Compound; Space group; Theory; Result
cubic intermetallic Mg2AgCd; Fm-3m; SevenNet-0 (machine-learned potential); unit cell volume (Z = 4) 318.5 Å³
TiRh3; Pm-3m; revPBE; "unit-cell volume 57.80 Å³; number of formula units Z 1"
orthorhombic Hf8Sn7GeO32; Fmmm; r2SCANh; "cell volume V 2319 Å³; number of atoms in the cell 192"
Zr8Mo; I4/mmm; HSE06; "volume of the conventional unit cell (Z = 2) 401.2 Å³; volume per atom 22.29 Å³"
tetragonal lithium manganese copper arsenide LiMn2CuAs2; P4_222; r2SCAN; "unit cell volume (12 atoms) 203.9 Å³; volume per atom 16.99 Å³"
orthorhombic intermetallic Sr2Rh3; Cmce; r2SCAN; "unit cell volume (Z = 4) 449.8 Å³; volume per atom 22.49 Å³"
Pd2Al; Pnma; BLYP; unit cell volume (Z = 4) 186.7 Å³
cubic K2Te (potassium telluride); Fm-3m; PBE+D3(BJ); "unit-cell volume 520.8 Å³; number of formula units Z 4; volume per atom 43.40 Å³"
tetragonal Rb2TeCl4; P4/mmm; r2SCAN+rVV10; "conventional cell volume 235.3 Å³; number of formula units Z 1"
monoclinic Sc5TiB8O2; P2/m; r2SCAN; unit cell volume (16 atoms) 159.4 Å³
tetragonal LuSbTe; I4/mmm; PBEsol; "unit cell volume (12 atoms) 314.6 Å³; volume per atom 26.22 Å³"
tetragonal calcium zirconium titanium oxide Ca2ZrTiO6; P4/mmm; LDA; "volume of the unit cell 122.2 Å³; number of atoms in the cell 10"
β-magnesium molybdate; C2/m; revTPSS; "cell volume V 652.3 Å³; number of formula units Z 8; volume per atom 13.59 Å³"
tetragonal rubidium strontium niobium oxide Rb2Sr2Nb3O10; I4/mmm; r2SCAN+rVV10; "volume of the conventional unit cell (Z = 2) 488.2 Å³; volume per atom 14.36 Å³"
BaTb2O4; Pnma; r2SCAN+rVV10; volume of the unit cell (Z = 4) 436.2 Å³
Pb2NbZrO6; P4/mmm; MACE-MPA-0 (machine-learned potential); "volume of the conventional unit cell 143.8 Å³; number of atoms in the cell 10; volume per atom 14.38 Å³"
cubic BaSrZrSnO6; F-43m; HSE06; "cell volume (40 atoms) 561.2 Å³; volume per atom 14.03 Å³"
cubic europium indium oxide Eu3InO; Pm-3m; r2SCAN; "cell volume (Z = 1) 128.0 Å³; volume per atom 25.60 Å³"
tetragonal MgAl2S4 (magnesium thioaluminate); I-4; TPSS; unit cell volume (14 atoms) 313.5 Å³
rhombohedral rubidium beryllium molybdenum fluoride RbBe2MoF8; R-3; r2SCAN+U; "volume of the conventional unit cell (hexagonal axes) 505.4 Å³; number of atoms in the cell 36; volume per atom 14.04 Å³"
cubic intermetallic MnGa12; Im-3; PBEsol; unit cell volume (26 atoms) 414.4 Å³
hollandite-type KIr4O8; I4/m; r2SCAN; "cell volume 317.2 Å³; number of formula units Z 2"
orthorhombic intermetallic SrYMg4Pt2; Amm2; PBEsol; unit cell volume (16 atoms) 360.0 Å³
monoclinic Ge2PdNiSi4; Pm; PBE; conventional cell volume (Z = 1) 134.8 Å³
Hf3Si3N8; R3; PET-MAD-S 1.6 (machine-learned potential); volume of the conventional unit cell (hexagonal axes, 42 atoms) 486.4 Å³
orthorhombic intermetallic CaRhIn; Pnma; r2SCAN; unit cell volume (12 atoms) 261.5 Å³
rhombohedral ZrTe2 (zirconium ditelluride); R-3m; rev-vdW-DF2; "cell volume (hexagonal axes) 546.8 Å³; number of formula units Z 6"
triclinic francium silver indium fluoride FrAgInF6; P-1; r2SCAN; "volume of the unit cell 337.3 Å³; number of atoms in the cell 18"
Cd2Y; Fd-3m; LDA; "volume of the unit cell 531.9 Å³; number of formula units Z 8"
HfZrN; Pmn21; r2SCAN; cell volume (Z = 2) 94.32 Å³
Y4CuIn; P21/m; PBEsol; "cell volume V (12 atoms) 309.7 Å³; volume per atom 25.81 Å³"
Pd2Tl2In; P-3m1; r2SCAN; volume of the unit cell (5 atoms) 107.6 Å³